Calculated properties

magnesium sulphide (Pm-3n, #223); r²SCAN; total spin moment: 0.00 μB/formula unit
Co₂FeHf (R-3m, #166); r²SCAN; net moment: 4.65 μB/formula unit